Calculated properties

Within PBEsol+SOC, GeSi3 in P3m1 (remark: doubtful: the gap is so narrow that the bands may be inverted) is found to have an average electron effective mass of 0.27 mₑ.
Within DFT-r2SCAN, CuNbO2F2 in Cmcm is found to have a formation energy of -2.45 eV atom⁻¹.
hexagonal diamond Si in P6_3/mmc was studied in GFN1-xTB (tight binding), where its lowest optical-branch frequency at the BZ center (negative for an imaginary mode) equals 90.33 cm^-1.
Within DFT-r2SCAN, Mo2Mn4GaAl in R-3m is found to have a calculated electronic band gap of 0.00 eV.
Within DFT (LDA), zinc-blende AlAs (uniaxial strain ∥ [110]: -1.2%) is found to have a mh* (harmonic average over directions) of 0.238 mₑ.
Ga3Te4 in Fd-3m was studied in PET-MAD-S 1.6 (machine-learned potential), where its arithmetic mean of the Voigt and Reuss shear moduli equals 13.26 GPa, its modulus of elasticity (Hill average) equals 36.29 GPa, its C11 equals 52.35 GPa, its C12 equals 42.65 GPa, its C44 equals 25.28 GPa and its Poisson's ratio from the Hill-averaged bulk and shear moduli equals 0.368.
Si in Ge(001) (strain −3%, Δμ_Sb = −0.12 eV) was studied in DFT-r2SCAN, where its surface free energy equals 0.362 J m-2, its clearing chemical potential equals -0.781 eV, its mean surface stress ⟨f⟩ equals -0.144 N/m, its distance in chemical potential to a phase boundary equals 0.66 eV and its E_segr equals 0.0420 eV.
SnGe in P-3m1 was studied in DFT-PBEsol, where its average DOS within approximately ±0.2 eV of the Fermi level equals 0.246 states/eV per atom, its Fermi-surface average of vF equals 4.785 10⁵ m/s, its arithmetic mean of the Voigt and Reuss shear moduli equals 21.05 GPa, its modulus of elasticity (Hill average) equals 55.29 GPa, its C11 equals 72.09 GPa and its C12 equals 37.39 GPa.
Cr3ReB4 in Imm2 was studied in DFT-PBE, where its incompressibility equals 317 GPa.
Within DFT-r2SCAN, AgSe2 in Pa-3 is found to have a D_calc of 6.38 g/cm3, an E_compound − E_competing phases of -22 meV atom⁻¹, a cohesive energy per atom of 2.73 eV atom⁻¹ and a density of states at the Fermi level of 0.50 per eV per atom.
Within r²SCAN+U, Sr3Ta2V2O12 in P4/mmm is found to have a magnetic moment per atom of 0.11 μ_B/atom.
LiYSi in P-62m (spin-paired calculation) was studied in DFT-r2SCAN, where its D_calc equals 3.40 g/cm3, its cohesive energy per atom equals 4.12 eV atom⁻¹ and its density of states at the Fermi level equals 0.06 per eV per atom.
Within r²SCAN+U+rVV10, V2O2(OH)3 in Cm is found to have a formation energy of -1.87 eV atom⁻¹.
Within DFT-r2SCAN, Er3Rh5Al2 in R-3m is found to have an average volume per atom of 16.8 Å³/atom.
Within DFT-PBEsol, cubic CdF2 (+1.6% equibiaxial strain in (001)) is found to have a lowest optical-branch frequency at the BZ center (negative for an imaginary mode) of 201.1 cm^-1.
Within VASP (PBEsol with hybrid band edges), GaP–GaAs alloy (20% GaAs) doped with Be to 10^19.2 cm⁻³, grown at 1000 °C, anion share 0 and a hydrogen partial pressure of 10^−1.5 bar, with a post-growth anneal at 375 °C is found to have a decimal logarithm of the hole number density per cubic centimetre of 19.10, a log10 of the compensating charge concentration in cm⁻³ of 18.18, a log₁₀ of the solubility C_sol in cm⁻³ of 19.62 and a supersaturation expressed as a chemical potential difference of -0.105 eV.